1. Ag2Ga2Se3S in C2, F on Se's site, site 2a at 0 0.72 0, in the growth that favours it most: r2SCAN with HSE06 band edges E_form (E_F at midgap) 1.17 eV
2. Zn3BeS4 in I-42m, interstitial H, in the growth that favours it most: r2SCAN with HSE06 band edges E_form (E_F at midgap) 2.42 eV
3. Sn₅(BF₄)F₉ in P2₁/c, missing fluorine atom, Wyckoff position 4e (0.12, 0.02, 0.5), at the chemical potential limit most favorable to the defect: r2SCAN+rVV10 with HSE06 band edges (remark: further charges may be stable) E_form (E_F at midgap) 0.77 eV
4. BaMg5Bi4 in P-3m1, interstitial Mg, in the growth that favours it most: r2SCAN+rVV10 with HSE06 band edges (remark: further charges may be stable) E_form (E_F at midgap) 0.41 eV